Computed values

[r²SCAN] YNi4Pt8 in #139: electronic density of states at the Fermi level N(EF) = 0.91 per eV per atom
[r²SCAN] Fe2RhPd5 in #55: electronic density of states at the Fermi level N(EF) = 0.57 per eV per atom
[r²SCAN] BaCePt2As2 in #164: electronic density of states at the Fermi level N(EF) = 0.82 per eV per atom
[r²SCAN] CuZn2 in Cmcm: electronic density of states at the Fermi level N(EF) = 0.23 per eV per atom
[r²SCAN] Ca5Ir2 in #15: electronic density of states at the Fermi level N(EF) = 0.39 per eV per atom
[r²SCAN+rVV10] Sr2Ge2Bi in #65: electronic density of states at the Fermi level N(EF) = 0.39 per eV per atom
[r²SCAN] Bi6SnO12 in #148: electronic density of states at the Fermi level N(EF) = 0.44 per eV per atom
[r²SCAN] Zr5Sb3 in P63/mcm: electronic density of states at the Fermi level N(EF) = 0.69 per eV per atom